DFT results

When monoclinic Cu2CdSnTe3S (space group Cm) is calculated with r2SCAN+rVV10, the modulus of rigidity (G) is 21.2 GPa, the Young's modulus is 56.4 GPa, the Poisson ratio is 0.33, the density is 5.88 g/cm³, the modulus of hydrostatic compression is 56.3 GPa and the elastic anisotropy (universal index) is 0.83.
We ran r2SCAN+rVV10 on monoclinic La6SbSe3S2 (space group C2/m) and found that its ε′(633 nm) is 1.3 and its imaginary part of the dielectric function at 633 nm is 2.7.
When orthorhombic Y2FeC4 (space group Ibam) is calculated with r²SCAN, the average Bader volume of Y is 13.7 Å3, the average Bader volume of Fe is 11.5 Å3 and the average Bader volume of C is 12.8 Å3.
When triclinic C12H11FO4S (space group P-1) is calculated with r2SCAN+rVV10, the energy separation between the two highest valence bands is 0.17 eV.
We ran GFN1-xTB (tight binding) on rhombohedral ZrSi3C4 (space group R3m) and found that its electron effective mass is 4.24 mₑ.
We ran r²SCAN on triclinic ordered YSe1.75S0.25 (space group P1) and found that its average Bader volume of Y is 14.9 Å3, its average Bader volume of Se is 26.7 Å3 and its average Bader volume of S is 28.0 Å3.
When cubic Ba2AlTaO6 (space group Fm-3m) is calculated with r²SCAN, the atomic volume is 13 A^3/atom.
When (SnO2)0.864(In2O3)0.136 glass is calculated with r2SCAN+rVV10 (remark: a learned potential made the glass), the density is 6.74 g/cm³.
When orthorhombic CoPdPt (space group Cmcm) is calculated with r²SCAN, the atomic volume is 14 A^3/atom.
We ran r²SCAN on monoclinic K3BiZn2O6 (space group C2/m) and found that its hole eff. mass (6° from a) is 1.5 mₑ, its hole effective mass along [010] is 3.0 mₑ and its mh at 6° to the (001) plane normal is 11 mₑ.
When NbVO5 (space group Pnma) is calculated with HSE, the theoretical bandgap energy is 3.3 eV.
We ran HSE on AgZnGaTe3 (space group Cm) and found that its theoretical bandgap energy is 0.9 eV.
We ran r2SCAN+rVV10 on Ga(010) on Mo5Si3(101) (W5Si3 structure) and found that its work of separation is 2.86 J/m², its work of adhesion (capped at twice the metal surface energy) is 2.64 J/m², its equilibrium contact angle is 0 degrees and its interfacial distance is 1.21 Å.
We ran r²SCAN on ScHfZn4 (space group F-43m) and found that its unscreened Drude ħω_p is 4.23 eV, its position of the lowest plasmon resonance is 14.27 eV, its −Re(ε)/Im(ε) at a wavelength of 633 nm is 0.61, its percentage of solar radiation absorbed by an opaque slab is 37 %, its T_vis of a 10 nm film is 34 % and its absorptive part ε2 of the interband dielectric function averaged from 800 to 2500 nm is 46.
When electrons in Zn4P6N12S (space group I-43m) is calculated with r2SCAN with spin–orbit coupling, the thermopower S with 1e+18 carriers/cm³ at room temperature is -467 uV/K, the thermopower S with 1e+19 carriers/cm³ at room temperature is -273 uV/K, the thermopower S with 1e+20 carriers/cm³ at room temperature is -106 uV/K and the thermopower S with 1e+21 carriers/cm³ at room temperature is -53 uV/K.
We ran r²SCAN on rhombohedral CuInSi2O6 (space group R3) (biaxially strained by -0.5% in the (0001) plane) and found that its energy difference ΔE with respect to the unstrained lattice is 0.832 meV/atom and its direction-averaged in-plane stress σip (positive for tension) is -2.330 GPa.
We ran r²SCAN on orthorhombic Zr6Ru5Ir (space group Immm) and found that its absorption cross section per particle volume (C_abs/V) for a small sphere immersed in water, 400 to 700 nm is 11 μm²/μm³ and its absorption cross section per particle volume (C_abs/V) for a small sphere immersed in water, 700 to 1350 nm is 5.0 μm²/μm³.
We ran r2SCAN with spin–orbit coupling on TiFeCo2Ir2Ga2 (space group P-4m2) and found that its magnetic anisotropy energy density is -2.25 MJ/m³, its MAE is -0.49 meV per magnetic atom and its spin-only saturation magnetization μ₀M_s is 0.66 T.
We ran r2SCAN+rVV10 with HSE06 band edges on P-4m2 Ga2AsP(001) [zincblende (100)]/I-42m Ag2ZnSnS4(001) and found that its VBO (Ga2AsP relative to Ag2ZnSnS4) is 1.28 eV and its CBO (Ga2AsP relative to Ag2ZnSnS4) is 1.71 eV.
We ran r²SCAN on YAgGa3 (space group I-4m2) and found that its N(EF) is 0.19 per eV per atom.
When substitutional Si on the Al site in CuAu-ordered Ga0.5Al0.5As is calculated with r2SCAN with HSE06 band edges, the (0/+) CTL above the VBM is 1.83 eV and the donor ionization energy (0/+) is 0.02 eV.
We ran r²SCAN on orthorhombic Ni16Be8Si8H (space group Immm) (spin-unpolarized) and found that its formation enthalpy is -0.5 eV/atom.
We ran r²SCAN on tetragonal Sr2Cu4AuAs3 (space group P-4m2) and found that its nearest-neighbour Cu–As distance is 2.39 Å, its nearest-neighbour Cu–Au distance is 2.54 Å and its nearest-neighbour Sr–As distance is 3.26 Å.
We ran r2SCAN+rVV10 on Fm-3m ZrN(100)/Fm-3m SrO(100) and found that its closest atomic contact across the interface is 2.12 Å and its interface dipole potential is 1.51 eV.